Computed values

Cs2UO2Br4 in P21/c (at 300 K) was studied in r2SCAN+rVV10, where its median free path ℓ of the phonons that carry heat equals 5.7 nm and its thermal-conductivity-weighted median phonon lifetime equals 4.3 ps.
Within r2SCAN, La2ScAlS6 in P21/c, No. 14 is found to have an EFG Vzz (La) of -7.37 ×10²¹ V/m², an asymmetry parameter η of the La EFG tensor of 0.16, a La NQCC (absolute value) of 36.7 MHz, a frequency of the uppermost La NQR line of 7.84 MHz, an EFG Vzz (Sc) of 1.76 ×10²¹ V/m² and an asymmetry parameter η of the Sc EFG tensor of 0.30.
V7Al in R-3m, No. 166 was studied in r2SCAN, where its worst-axis ρ0λ equals 9.52 ×10⁻¹⁶ Ω m² and its current spin polarization equals 8 %.
Within r2SCAN, Ba8PtP2 in C2/m, No. 12 is found to have an average Bader charge of Ba of 0.74 e, an average Bader charge of Pt of -1.93 e and an average Bader charge of P of -2.00 e.